- triclinic BiMnVO₅ (P-1): r2SCAN+U centroid of the Bi-projected phonon DOS 106 cm^-1, centroid of the Mn-projected phonon DOS 187 cm^-1, centroid of the V-projected phonon DOS 412 cm^-1, centroid of the O-projected phonon DOS 409 cm^-1
- orthorhombic Ca₅Pt (Pnma): r²SCAN Pt 5d orbital occupancy per atom 9.5, occupied Pt 5d band centre relative to E_F -3.18 eV
- aluminium nitride, carbon atom occupying a nitrogen lattice site neighboring a titanium atom occupying an aluminum lattice site: r²SCAN binding energy (positive if bound) for (C_N-Ti_Al)⁺ from C_N⁰ + Ti_Al⁺ 0.25 eV, binding energy (positive if bound) for (C_N-Ti_Al)⁰ from C_N⁻ + Ti_Al⁺ 1.23 eV, binding energy (positive if bound) for (C_N-Ti_Al)⁻ from C_N⁻ + Ti_Al⁰ 0.14 eV
- monoclinic K₂UBr₂Cl₄ (C2/m): r2SCAN+U hull distance 12 meV atom⁻¹, volumetric mass density 3.38 g/cm^3
- triclinic C₁₁H₁₃N₃O₉Zn (P-1): r2SCAN+rVV10 first-order pressure coefficient of the electronic gap -42.5 meV/GPa, calculated change in band gap per unit volumetric strain 0.68 eV, calculated dE_g^dir/d ln V 0.94 eV, bulk modulus under hydrostatic loading 16.1 GPa
- Co5InGa4 (P4/mmm): r²SCAN largest magnetic moment from the spin density integrated over an atomic sphere 1.02 μ_B
- 1T-SnSeS, sulfur self-interstitial, at the chemical potential limit most favorable to the defect: r2SCAN+rVV10 with HSE06 band edges (remark: further charges may be stable) energy of defect formation with the Fermi level at the gap centre 0.96 eV
- Ba3Mn2O6 (I4/mmm): r2SCAN+U volume 15.4 Å3/atom